DFT results

MnAl2Si in P63/mmc, (0001) surface by r²SCAN -> γ_surf 1.57 J/m2
Zr4CN3 in P-3m1, #164, (10-10) facet, slab thickness = 13.8 Å by HSE12 (remark: doubtful: it includes the strain energy of another functional's geometry) -> γ_surf 2.37 J/m2